DFT results

At the r2SCAN level, MgFeCo2C (space group C2/m) shows a G-modulus of 91.0 GPa, a Young's modulus E of 225 GPa, a Poisson's ratio of 0.23, a D_calc of 6.16 g/cm^3, a hydrostatic bulk modulus of 141 GPa and a universal anisotropy of 0.35.

According to PBEsol, V6Ni3Pt (space group Amm2) has a density of states N(E) averaged over approximately EF ± 0.2 eV of 0.976 states/eV per atom.

According to r2SCAN+rVV10 with HSE06 band edges, a Te monovacancy (V_Te) in rhombohedral antimony telluride (space group R-3m) (6c position, (x, y, z) = (0, 0, 0.21), growth chemical potentials minimizing the defect's E_form) (remark: further charges may be stable) has an energy of defect formation with the Fermi level at the gap centre of 1.22 eV.

According to r2SCAN+SOC, electron carriers in NbNiAs (space group Pnma) (remark: The undoped crystal's own electrons and holes change the coefficient by 10 μV/K or more up to 10²¹ per cm³ at 300 K, up to 10²¹ at 600 K and up to 10²¹ at 900 K, and the second set's often at heavier doping and lower temperature too. Those values, of which some even have their sign reversed, hang on the overlap, and on giving electrons and holes the same relaxation time. r2SCAN can close a real gap. HSE06 gives these bands no gap) has a Seebeck coefficient at 300 K and a carrier concentration of 1e+18 cm⁻³ of 14 uV/K, a Seebeck coefficient at 300 K and a carrier concentration of 1e+19 cm⁻³ of 14 uV/K, a Seebeck coefficient at 300 K and a carrier concentration of 1e+20 cm⁻³ of 8 uV/K and a Seebeck coefficient at 300 K and a carrier concentration of 1e+21 cm⁻³ of -40 uV/K.

At the PBEsol level, Y on the Nb site (Y_Nb) in A15 triniobium aluminide (substituted fraction x = 1/24) shows a density of states N(E) averaged over approximately EF ± 0.4 eV of 1.197 states/eV per atom.

At the r2SCAN+rVV10 with HSE06 band edges level, antisite P on the In sublattice (P_In) in ordered InAs0.5P0.5 (space group I-42d) (growth conditions most conducive to defect formation) shows an E_f(q = +2, EF = E_VBM) of 0.50 eV, an E_f(q = +1, EF = E_VBM) of 1.13 eV, an E_f(q = 0, EF = E_VBM) of 1.91 eV and an E_f(q = -1, EF = E_VBM) of 3.31 eV.

According to HSE06, Bi2CuSbS5 (space group Cmc2_1) has a computed smallest valence-to-conduction band separation at the same k-point of 1.24 eV, a computed band gap including spin-orbit coupling of 0.77 eV and a computed smallest direct gap including spin–orbit coupling (SOC) of 0.77 eV.

According to r2SCAN+SOC, Tb3WB7 (space group Cmcm) (remark: The undoped crystal's own electrons and holes change the coefficient by 10 μV/K or more up to 10²¹ per cm³ at 300 K, up to 10²¹ at 600 K and up to 10²¹ at 900 K, and the second set's often at heavier doping and lower temperature too. Those values, of which some even have their sign reversed, hang on the overlap, and on giving electrons and holes the same relaxation time. r2SCAN can close a real gap. In the DFT code and without spin-orbit coupling, HSE06 gives these bands no gap) has an intrinsic carrier concentration at 300 K of 2.4e+20 cm⁻³, an intrinsic carrier concentration at 600 K of 4.7e+20 cm⁻³ and an intrinsic carrier concentration at 900 K of 7.8e+20 cm⁻³.